Computed values

compound  symmetry  system  method  remark  net moment [μB per atom]
Sc5Zr2  C2/c  -  r2SCAN  -  0.00
Rb3AlO3  P-1  -  r2SCAN  -  0.00
Sc5Au4Sn  P4/mmm  -  r2SCAN  -  0.03
Am4Ti4O9S4  Cm  -  r2SCAN  -  0.00
RbSnAs  P63mc  -  r2SCAN  -  0.00
Si2O3Cl2  I213  -  r2SCAN  -  0.00
Rb3Ni2Cl8  C2  -  r2SCAN+U+rVV10  -  0.00
V3GeC  Cmcm  -  r2SCAN+rVV10  -  0.00
BaCeInBr6  P-31c  -  r2SCAN+U  -  0.11
Nb2Mo  I4/mmm  -  r2SCAN  -  0.00
Ac3Al2MoO9  P-3m1  -  r2SCAN+U  -  0.00
MnCo3Pt2Ni2  P-4m2  -  MS-B86bl  -  1.40
BaSn2Te3  P-3m1  -  r2SCAN+rVV10  -  0.00
Zr3SBr7  P3m1  -  r2SCAN+rVV10  -  0.00
CrNbO3  R-3c  -  SCAN  -  1.00
V3FeRu2  P4/mmm  -  r2SCAN  -  0.11
V5MoFe4  P4/mmm  -  r2SCAN  -  0.30
Hf2ScMn3Ge3  Amm2  -  optB88-vdW  -  0.77
RhSbS  P213  -  r2SCAN+rVV10  -  0.00
TiTa2AsP6O24  R3  -  r2SCANh  -  0.00
Co4Pt  P21/m  -  r2SCAN+rVV10  -  1.56
Na2Zn17  R-3m  -  r2SCAN  -  0.00
Nb2MoTe2Se4  R3m  -  r2SCAN+rVV10  -  0.19
MnO  Cmc21  -2% biaxial strain in the (001) plane  TASK  -  0.00
Cs3Bi2PuTe6  C2/m  -  r2SCAN+rVV10  -  0.42
2H-VS2  -  -  r2SCAN+rVV10  -  0.00
Ba3Fe2O8  C2/m  -  r2SCAN  -  0.00
Y2Te  Pnma  -  r2SCAN+rVV10  -  0.17
juangodoyite Na2Cu(CO3)2  -  -  r2SCAN  the magnetic order is undecided  0.09
KCoTeO6  P312  -  r2SCAN+U  -  0.22
La2Ni3Ge  P-6m2  -  r2SCAN  -  0.08
Ni9Sb8  P-6m2  -  r2SCAN  -  0.00